{"formula": "Ag3Ge5P6", "sg": "I-43m", "xc": "r²SCAN", "centre wavenumber of the strongest Raman band [cm⁻¹]": 123, "area percentage of the strongest Raman peak": 34, "Raman efficiency dS/dΩ of the most intense line [×10⁻⁹ per cm per sr]": 14000, "sum of the scattering efficiencies of all Raman lines [×10⁻⁹ per cm per sr]": 40000, "average electronic dielectric constant": 15.73}
{"formula": "Ga3PO7 (11-20) (R3m) with a SrSn (010) (Cmcm) overlayer, fit 2", "xc": "r2SCAN+rVV10", "minimum atom–atom distance between film and substrate [Å]": 2.42, "interfacial dipole energy [eV]": -2.07}
{"formula": "RbLiIrCl6", "sg": "P312", "xc": "r2SCAN+rVV10", "Ir magnetic moment [Bohr magnetons]": 0.53}
{"formula": "PdH2I4", "sg": "P-1", "xc": "r2SCAN+rVV10", "electron effective mass at 2° from the a axis [m_e]": 0.47, "m_e* (16° from [111]) [m_e]": 2.6, "m_e* at 33° from the (010) plane normal [m_e]": 11}
{"formula": "Ta2MoN3", "sg": "R32", "case": "+2% uniaxial strain along [0001], other dimensions held", "xc": "r²SCAN", "mean nearest-neighbor separation [Å]": 2.219, "smallest first-neighbour distance of nitrogen [Å]": 2.215, "longest N bond length in the first coordination shell [Å]": 2.236}
{"formula": "filled skutterudite Fe4NdP12", "xc": "r²SCAN", "K_0 [GPa]": 165}
{"formula": "wurtzite ZnO", "sg": "P63mc", "case": "Ag on Zn's site next to S on O's site", "xc": "HSE06", "magnetic moment (q = +3) [Bohr magnetons]": 0, "magnetic moment (q = 0) [Bohr magnetons]": 1, "magnetic moment (q = -1) [Bohr magnetons]": 0}
{"formula": "CaPd2As", "sg": "Pnma", "xc": "r²SCAN", "electronic density of states at the Fermi level N(E_F) [per eV per atom]": 0.40}